Simulation summary

Sc2(SeO3)(SeO4)(TeO3) (P21/c), at 300 K by r2SCAN meta-GGA -> frequency ω at which the normalized cumulative κ_L of 100 nm grains reaches 50% 47 1/cm, frequency ω at which the normalized cumulative κ_L of 100 nm grains reaches 90% 289 1/cm
olivine-type HoNaGeO4, T/K = 300 by r2SCAN meta-GGA -> frequency ω at which the normalized cumulative κ_L of 100 nm grains reaches 50% 68 1/cm, frequency ω at which the normalized cumulative κ_L of 100 nm grains reaches 90% 179 1/cm
ilmenite NaSbO3 (R-3), at 600 K by r2SCAN meta-GGA -> frequency ω at which the normalized cumulative κ_L of 100 nm grains reaches 50% 82 1/cm, frequency ω at which the normalized cumulative κ_L of 100 nm grains reaches 90% 211 1/cm
O3-type CoNaO2, T/K = 300 by r2SCAN+U -> frequency ω at which the normalized cumulative κ_L of 100 nm grains reaches 50% 184 1/cm, frequency ω at which the normalized cumulative κ_L of 100 nm grains reaches 90% 352 1/cm
defect chalcopyrite Al2HgS4, T/K = 600 by r2SCAN meta-GGA -> frequency ω at which the normalized cumulative κ_L of 100 nm grains reaches 50% 82 1/cm, frequency ω at which the normalized cumulative κ_L of 100 nm grains reaches 90% 163 1/cm
trigonal GdLi3P2 (P-3m1), T/K = 600 by r2SCAN meta-GGA -> frequency ω at which the normalized cumulative κ_L of 100 nm grains reaches 50% 66 1/cm, frequency ω at which the normalized cumulative κ_L of 100 nm grains reaches 90% 229 1/cm
orthorhombic NbS8P2 (Cmce), T/K = 300 by r2SCAN+rVV10 -> frequency ω at which the normalized cumulative κ_L of 100 nm grains reaches 50% 44 1/cm, frequency ω at which the normalized cumulative κ_L of 100 nm grains reaches 90% 160 1/cm
orthorhombic Bi2O6Se (Ccce), T/K = 300 by r2SCAN meta-GGA -> frequency ω at which the normalized cumulative κ_L of 100 nm grains reaches 50% 81 1/cm, frequency ω at which the normalized cumulative κ_L of 100 nm grains reaches 90% 309 1/cm
triclinic NbLiCs2S4 (P-1), T/K = 300 by r2SCAN+rVV10 -> frequency ω at which the normalized cumulative κ_L of 100 nm grains reaches 50% 28 1/cm, frequency ω at which the normalized cumulative κ_L of 100 nm grains reaches 90% 69 1/cm
rhombohedral GaZn2SbO6 (R3), T/K = 600 by r2SCAN meta-GGA -> frequency ω at which the normalized cumulative κ_L of 100 nm grains reaches 50% 81 1/cm, frequency ω at which the normalized cumulative κ_L of 100 nm grains reaches 90% 271 1/cm
Cs2NaErF6 (Fm-3m), at 300 K by r2SCAN meta-GGA -> frequency ω at which the normalized cumulative κ_L of 100 nm grains reaches 50% 40 1/cm, frequency ω at which the normalized cumulative κ_L of 100 nm grains reaches 90% 115 1/cm
orthorhombic Pd3Na2O4 (Immm), T/K = 600 by r2SCAN meta-GGA -> frequency ω at which the normalized cumulative κ_L of 100 nm grains reaches 50% 106 1/cm, frequency ω at which the normalized cumulative κ_L of 100 nm grains reaches 90% 202 1/cm